| Formula | Space group | Functional | Result |
|---|---|---|---|
| LaK<sub>2</sub>SbTe<sub>4</sub> | P2/m, monoclinic | r2SCAN+rVV10 | electron DOS mass m<sub>de</sub> 0.42 mₑ; N<sub>c</sub> at 300 K 6.8e+18 cm^-3; energy of the next conduction band above the lowest one 0.77 eV; effective mass of holes 0.88 mₑ; DOS effective mass m*<sub>DOS</sub> (holes) 1.5 mₑ; effective density of states in the valence band at 300 K 4.5e+19 cm^-3 |
| YNaRb<sub>2</sub>Br<sub>6</sub> | P2<sub>1</sub>/c, monoclinic | r2SCAN+rVV10 | electron DOS mass m<sub>de</sub> 6.2 mₑ; N<sub>c</sub> at 300 K 3.9e+20 cm^-3; energy of the next conduction band above the lowest one 0.00 eV; effective mass of holes 6.8 mₑ; DOS effective mass m*<sub>DOS</sub> (holes) 12 mₑ; effective density of states in the valence band at 300 K 1e+21 cm^-3 |
| ZrRb<sub>2</sub>Te<sub>3</sub> | P2<sub>1</sub>/c, monoclinic | r2SCAN+rVV10 | electron DOS mass m<sub>de</sub> 1.1 mₑ; N<sub>c</sub> at 300 K 3.1e+19 cm^-3; energy of the next conduction band above the lowest one 0.02 eV; effective mass of holes 0.99 mₑ; DOS effective mass m*<sub>DOS</sub> (holes) 4.1 mₑ; effective density of states in the valence band at 300 K 2.1e+20 cm^-3 |
| Y<sub>2</sub>O<sub>2</sub>Te | I4/mmm, tetragonal | r²SCAN | electron DOS mass m<sub>de</sub> 3.6 mₑ; N<sub>c</sub> at 300 K 1.7e+20 cm^-3; energy of the next conduction band above the lowest one 1.38 eV; effective mass of holes 0.46 mₑ; DOS effective mass m*<sub>DOS</sub> (holes) 2.9 mₑ; effective density of states in the valence band at 300 K 1.2e+20 cm^-3 |
| Au<sub>3</sub>YF<sub>12</sub> | R-3c, rhombohedral | r²SCAN | electron DOS mass m<sub>de</sub> 3.4 mₑ; N<sub>c</sub> at 300 K 1.6e+20 cm^-3; energy of the next conduction band above the lowest one 0.03 eV; effective mass of holes 12 mₑ; DOS effective mass m*<sub>DOS</sub> (holes) 15 mₑ; effective density of states in the valence band at 300 K 1.4e+21 cm^-3 |
| C<sub>26</sub>H<sub>20</sub>N<sub>2</sub> | C2, monoclinic | r2SCAN+rVV10 | electron DOS mass m<sub>de</sub> 7.7 mₑ; N<sub>c</sub> at 300 K 5.3e+20 cm^-3; energy of the next conduction band above the lowest one 0.40 eV; effective mass of holes 6.1 mₑ; DOS effective mass m*<sub>DOS</sub> (holes) 7.5 mₑ; effective density of states in the valence band at 300 K 5.1e+20 cm^-3 |
| Al<sub>2</sub>S<sub>3</sub> | Cc, monoclinic | r²SCAN | electron DOS mass m<sub>de</sub> 0.47 mₑ; N<sub>c</sub> at 300 K 8.1e+18 cm^-3; energy of the next conduction band above the lowest one 0.81 eV; effective mass of holes 3.0 mₑ; DOS effective mass m*<sub>DOS</sub> (holes) 3.5 mₑ; effective density of states in the valence band at 300 K 1.7e+20 cm^-3 |
| TbRbSeS | R3m, rhombohedral | r2SCAN+rVV10 | electron DOS mass m<sub>de</sub> 1.3 mₑ; N<sub>c</sub> at 300 K 3.9e+19 cm^-3; energy of the next conduction band above the lowest one 2.51 eV; effective mass of holes 0.79 mₑ; DOS effective mass m*<sub>DOS</sub> (holes) 1.6 mₑ; effective density of states in the valence band at 300 K 5.2e+19 cm^-3 |
| C<sub>12</sub>H<sub>12</sub>CdI<sub>2</sub>N<sub>2</sub> | C2/c, monoclinic | r2SCAN+rVV10 | electron DOS mass m<sub>de</sub> 6.4 mₑ; N<sub>c</sub> at 300 K 4.1e+20 cm^-3; energy of the next conduction band above the lowest one 0.30 eV; effective mass of holes 8.4 mₑ; DOS effective mass m*<sub>DOS</sub> (holes) 11 mₑ; effective density of states in the valence band at 300 K 9.5e+20 cm^-3 |
| PbRbSbO<sub>4</sub> | P2<sub>1</sub>/m, monoclinic | r²SCAN | electron DOS mass m<sub>de</sub> 0.98 mₑ; N<sub>c</sub> at 300 K 2.4e+19 cm^-3; energy of the next conduction band above the lowest one 0.77 eV; effective mass of holes 11 mₑ; DOS effective mass m*<sub>DOS</sub> (holes) 20 mₑ; effective density of states in the valence band at 300 K 2.3e+21 cm^-3 |
| CaSrB<sub>2</sub>O<sub>5</sub> | Pbca, orthorhombic | r²SCAN | electron DOS mass m<sub>de</sub> 0.53 mₑ; N<sub>c</sub> at 300 K 9.8e+18 cm^-3; energy of the next conduction band above the lowest one 0.62 eV; effective mass of holes 5.1 mₑ; DOS effective mass m*<sub>DOS</sub> (holes) 5.1 mₑ; effective density of states in the valence band at 300 K 2.9e+20 cm^-3 |
| AlGaZnSe<sub>4</sub> | I-4, tetragonal | r²SCAN | electron DOS mass m<sub>de</sub> 0.20 mₑ; N<sub>c</sub> at 300 K 2.3e+18 cm^-3; energy of the next conduction band above the lowest one 0.58 eV; effective mass of holes 0.91 mₑ; DOS effective mass m*<sub>DOS</sub> (holes) 2.7 mₑ; effective density of states in the valence band at 300 K 1.1e+20 cm^-3 |
| La3O4At | P4/mmm | r²SCAN | electron DOS mass m<sub>de</sub> 1.4 mₑ; N<sub>c</sub> at 300 K 4.1e+19 cm^-3; energy of the next conduction band above the lowest one 0.84 eV; effective mass of holes 2.8 mₑ; DOS effective mass m*<sub>DOS</sub> (holes) 5.9 mₑ; effective density of states in the valence band at 300 K 3.6e+20 cm^-3 |
| Zn<sub>2</sub>Na<sub>2</sub>O<sub>3</sub> | P2<sub>1</sub>/c, monoclinic | r²SCAN | electron DOS mass m<sub>de</sub> 0.28 mₑ; N<sub>c</sub> at 300 K 3.7e+18 cm^-3; energy of the next conduction band above the lowest one 4.25 eV; effective mass of holes 1.2 mₑ; DOS effective mass m*<sub>DOS</sub> (holes) 1.3 mₑ; effective density of states in the valence band at 300 K 3.5e+19 cm^-3 |
| TlFeO3 | Pnma | r2SCAN+U | electron DOS mass m<sub>de</sub> 0.27 mₑ; N<sub>c</sub> at 300 K 3.5e+18 cm^-3; gap to the next-higher conduction band in the same spin channel 1.60 eV; effective mass of holes 1.2 mₑ; DOS effective mass m*<sub>DOS</sub> (holes) 1.9 mₑ; effective density of states in the valence band at 300 K 6.3e+19 cm^-3 |
| VTlCl<sub>3</sub> | P6<sub>3</sub>/mmc, hexagonal | r2SCAN+U+rVV10 | electron DOS mass m<sub>de</sub> 5.7 mₑ; N<sub>c</sub> at 300 K 3.4e+20 cm^-3; gap to the next-higher conduction band in the same spin channel 0.00 eV; effective mass of holes 8.8 mₑ; DOS effective mass m*<sub>DOS</sub> (holes) 15 mₑ; effective density of states in the valence band at 300 K 1.4e+21 cm^-3 |
| YLiKF<sub>5</sub> | P2<sub>1</sub>/c, monoclinic | r²SCAN | electron DOS mass m<sub>de</sub> 0.67 mₑ; N<sub>c</sub> at 300 K 1.4e+19 cm^-3; energy of the next conduction band above the lowest one 0.02 eV; effective mass of holes 6.0 mₑ; DOS effective mass m*<sub>DOS</sub> (holes) 19 mₑ; effective density of states in the valence band at 300 K 2.1e+21 cm^-3 |
| C20H26N4O6 | P-1 | r2SCAN+rVV10 | electron DOS mass m<sub>de</sub> 3.7 mₑ; N<sub>c</sub> at 300 K 1.8e+20 cm^-3; energy of the next conduction band above the lowest one 0.10 eV; effective mass of holes 47 mₑ; DOS effective mass m*<sub>DOS</sub> (holes) 18 mₑ; effective density of states in the valence band at 300 K 1.9e+21 cm^-3 |
| ZnLi<sub>2</sub>GeF<sub>6</sub> | R3, rhombohedral | r²SCAN | electron DOS mass m<sub>de</sub> 0.86 mₑ; N<sub>c</sub> at 300 K 2e+19 cm^-3; energy of the next conduction band above the lowest one 2.37 eV; effective mass of holes 3.7 mₑ; DOS effective mass m*<sub>DOS</sub> (holes) 14 mₑ; effective density of states in the valence band at 300 K 1.3e+21 cm^-3 |
| Ag2UV2Se6 | C2/m | r²SCAN | electron DOS mass m<sub>de</sub> 1.5 mₑ; N<sub>c</sub> at 300 K 4.7e+19 cm^-3; gap to the next-higher conduction band in the same spin channel 0.16 eV; energy distance to the bottom of the conduction band of opposite spin 0.72 eV; effective mass of holes 2.3 mₑ; DOS effective mass m*<sub>DOS</sub> (holes) 2.2 mₑ |
| CdSr<sub>2</sub>I<sub>6</sub> | P-31m, trigonal | r2SCAN+rVV10 | electron DOS mass m<sub>de</sub> 0.58 mₑ; N<sub>c</sub> at 300 K 1.1e+19 cm^-3; energy of the next conduction band above the lowest one 1.85 eV; effective mass of holes 1.0 mₑ; DOS effective mass m*<sub>DOS</sub> (holes) 1.3 mₑ; effective density of states in the valence band at 300 K 3.8e+19 cm^-3 |
| ThAgCsS<sub>3</sub> | Cmcm, orthorhombic | r2SCAN+rVV10 | electron DOS mass m<sub>de</sub> 1.7 mₑ; N<sub>c</sub> at 300 K 5.3e+19 cm^-3; energy of the next conduction band above the lowest one 0.00 eV; effective mass of holes 1.5 mₑ; DOS effective mass m*<sub>DOS</sub> (holes) 2.6 mₑ; effective density of states in the valence band at 300 K 1e+20 cm^-3 |
| PaPtRbSe<sub>3</sub> | Cmcm, orthorhombic | r2SCAN+rVV10 | electron DOS mass m<sub>de</sub> 16 mₑ; N<sub>c</sub> at 300 K 1.6e+21 cm^-3; energy of the next conduction band above the lowest one 0.00 eV; effective mass of holes 1.5 mₑ; DOS effective mass m*<sub>DOS</sub> (holes) 3.1 mₑ; effective density of states in the valence band at 300 K 1.3e+20 cm^-3 |
| C6H13Cl2NO5 | P21 | r2SCAN+rVV10 | electron DOS mass m<sub>de</sub> 7.5 mₑ; N<sub>c</sub> at 300 K 5.1e+20 cm^-3; energy of the next conduction band above the lowest one 0.06 eV; DOS effective mass m*<sub>DOS</sub> (holes) 28 mₑ; effective density of states in the valence band at 300 K 3.8e+21 cm^-3; energy offset between the first and second valence bands 0.00 eV |